Calculations on BaSrCu4 (Immm) with PET-OMat-S (machine-learned potential) yield a unit-cell volume of 281.7 Å³ and a number of formula units Z of 2.
Calculations on Hg2CdC3N6 (C2/m) with HSE06 yield a unit-cell volume of 334.7 Å³ and a number of atoms in the cell of 24.